DFT results

| Formula | Space group | Method | Result |
|---|---|---|---|
| Sc2CuAl | P4/mmm | DFT-PBEsol | conventional cell volume 71.10 Å³; number of formula units Z 1; volume per atom 17.78 Å³ |
| K3As2F9 | P321 | r²SCAN+rVV10 | conventional cell volume (14 atoms) 253.4 Å³ |
| La2CoVO6 | P2_1/c | DFT-PBE | conventional cell volume 243.0 Å³; number of formula units Z 2 |
| KSnSb | P6_3mc | DFT-PBE | conventional cell volume (6 atoms) 229.1 Å³ |
| NbMoSi4C6 | Pmm2 | MS1 | conventional cell volume (12 atoms) 137.2 Å³ |
| HfAsSb | P4/nmm | DFT-PBEsol | conventional cell volume 128.7 Å³; number of formula units Z 2 |
| Cs2PdI2Cl4 | I4/mmm | DFT-PBEsol | conventional cell volume 567.1 Å³; number of atoms in the cell 18 |
| K3NaMg4Sb4 | I4mm | DFT-PBEsol | conventional cell volume 728.9 Å³; number of atoms in the cell 24 |